With r²SCAN + spin-orbit coupling, we obtain for As₂Te₂S (space group R3̄m) (remark: The undoped crystal's own electrons and holes change the coefficient by 10 μV/K or more up to 10¹⁸ per cm³ at 600 K and up to 10¹⁹ at 900 K, and the second set's often at heavier doping and lower temperature too. Those values hang on the gap, and on giving electrons and holes the same relaxation time. r2SCAN usually makes a gap too narrow. HSE06 gives these bands a gap of 0.81 eV) a undoped conductivity over relaxation time (a, 600 K) of 0.033 ×10¹⁸ per Ω m s, a undoped conductivity over relaxation time (a, 900 K) of 0.45 ×10¹⁸ per Ω m s, a undoped conductivity over relaxation time (c, 600 K) of 0.011 ×10¹⁸ per Ω m s and a undoped conductivity over relaxation time (c, 900 K) of 0.15 ×10¹⁸ per Ω m s.

With r²SCAN + spin-orbit coupling, we obtain for Ag₃SbS₄ (space group I4̄2m) (remark: The undoped crystal's own electrons and holes change the coefficient by 10 μV/K or more up to 10¹⁹ per cm³ at 600 K and up to 10¹⁹ at 900 K, and the second set's often at heavier doping and lower temperature too. Those values, of which some even have their sign reversed, hang on the gap, and on giving electrons and holes the same relaxation time. r2SCAN usually makes a gap too narrow. HSE06 gives these bands a gap of 1.16 eV) a undoped conductivity over relaxation time (300 K) of 0.00021 ×10¹⁸ per Ω m s, a undoped conductivity over relaxation time (600 K) of 0.064 ×10¹⁸ per Ω m s and a undoped conductivity over relaxation time (900 K) of 0.52 ×10¹⁸ per Ω m s.

With r²SCAN + spin-orbit coupling, we obtain for palladium dibromide (space group C2/c) (remark: The undoped crystal's own electrons and holes change the coefficient by 10 μV/K or more up to 10¹⁸ per cm³ at 600 K and up to 10¹⁹ at 900 K, and the second set's often at heavier doping and lower temperature too. Those values, of which some even have their sign reversed, hang on the gap, and on giving electrons and holes the same relaxation time. r2SCAN usually makes a gap too narrow. HSE06 gives these bands a gap of 1.84 eV) a undoped conductivity over relaxation time (best conducting, 600 K) of 0.0089 ×10¹⁸ per Ω m s, a undoped conductivity over relaxation time (best conducting, 900 K) of 0.22 ×10¹⁸ per Ω m s, a undoped conductivity over relaxation time (second, 600 K) of 0.0052 ×10¹⁸ per Ω m s, a undoped conductivity over relaxation time (second, 900 K) of 0.12 ×10¹⁸ per Ω m s, a undoped conductivity over relaxation time (third, 600 K) of 0.0028 ×10¹⁸ per Ω m s and a undoped conductivity over relaxation time (third, 900 K) of 0.054 ×10¹⁸ per Ω m s.

Calculations on PbSe2 (space group I4/mcm) with HSE06 + spin-orbit coupling yield a undoped conductivity over relaxation time (a, 300 K) of 3.0 ×10¹⁸ per Ω m s, a undoped conductivity over relaxation time (a, 600 K) of 4.9 ×10¹⁸ per Ω m s, a undoped conductivity over relaxation time (a, 900 K) of 8.4 ×10¹⁸ per Ω m s, a undoped conductivity over relaxation time (c, 300 K) of 3.6 ×10¹⁸ per Ω m s, a undoped conductivity over relaxation time (c, 600 K) of 5.2 ×10¹⁸ per Ω m s and a undoped conductivity over relaxation time (c, 900 K) of 7.2 ×10¹⁸ per Ω m s.